Computed values

| formula | symmetry | functional | remark | result |
|---|---|---|---|---|
| HfTaNb2N4 | P-6m2 | PBEsol | - | unit cell volume 85.22 Å³; number of atoms in the cell 8; volume per atom 10.65 Å³ |
| Sc3Pt2Ga | P4/mmm | HSE06 | - | unit cell volume (Z = 1) 108.4 Å³; volume per atom 18.07 Å³ |
| monoclinic LuSbO4 | P2/c | r2SCANh | - | cell volume 148.1 Å³; number of formula units Z 2 |
| tetragonal Sn2TiO4 | P4_2/mbc | r2SCAN+D3(BJ)-ATM | - | volume of the unit cell 426.3 Å³; number of formula units Z 4; volume per atom 15.23 Å³ |
| fluorite-type strontium chloride | - | HSEsol | - | conventional cell volume 330.2 Å³; number of atoms in the cell 12; volume per atom 27.52 Å³ |
| cubic RaOs2O6 | Fd-3m | HSE06 | - | cell volume 1025 Å³; number of atoms in the cell 72 |
| K2Mn3V2O8(OH)2 | C2/m | r2SCAN+U | - | unit cell volume 483.0 Å³; number of formula units Z 2 |
| SrInN | P4/nmm | LDA | - | unit cell volume (Z = 2) 117.8 Å³; volume per atom 19.63 Å³ |
| Ca2SnO4 | Pbam | HISS | - | unit cell volume (Z = 2) 179.7 Å³ |
| hcp rhenium | P6_3/mmc | PBEsol | - | unit cell volume (2 atoms) 29.11 Å³ |
| tetragonal Fe3Pd4Ni | I4/mmm | SevenNet-l3i5 (machine-learned potential) | - | cell volume V (Z = 2) 219.3 Å³ |
| orthorhombic PrCu2B2 | Fmmm | PBEsol | - | volume of the unit cell 241.9 Å³; number of atoms in the cell 20 |
| MoPb2 | P6222 | optB88-vdW | - | unit cell volume 203.5 Å³; number of atoms in the cell 9 |
| cubic SrInO3 | Pm-3m | LDA | - | volume of the unit cell 68.14 Å³; number of atoms in the cell 5 |
| trigonal MgZn2N2 | P-3m1 | PBEsol | - | cell volume V (Z = 1) 54.02 Å³ |
| BaSrZr2O6 | R3m | revTPSS | - | unit cell volume (hexagonal axes) 439.9 Å³; number of formula units Z 3; volume per atom 14.66 Å³ |
| cubic IrBe5 | F-43m | r2SCAN | - | unit cell volume 208.8 Å³; number of formula units Z 4 |
| Cs2CdGeCl6 | Fm-3m | r2SCAN | - | unit cell volume (40 atoms) 1175 Å³ |
| monoclinic Sr2HfSnN4 | C2/m | revPBE | - | conventional cell volume (Z = 2) 242.2 Å³; volume per atom 15.14 Å³ |
| trigonal HfMoN | P3m1 | PBEsol | - | unit cell volume 40.43 Å³; number of atoms in the cell 3 |
| monoclinic Zn2GaAl | C2/m | MACE-MPA-0 (machine-learned potential) | doubtful: it relaxed to a cell whose proportions differ from the given one's by over 8% | volume of the conventional unit cell 131.9 Å³; number of atoms in the cell 8 |
| RbSr4Ge5 | Cmcm | PBE | - | unit cell volume (Z = 4) 1234 Å³; volume per atom 30.86 Å³ |
| orthorhombic Ca4PtGa3 | Pmm2 | r2SCAN | - | cell volume (8 atoms) 202.9 Å³ |
| orthorhombic Mg3CaO4 | Pmmm | rigid-ion Morse (force field) | - | unit-cell volume (8 atoms) 85.65 Å³ |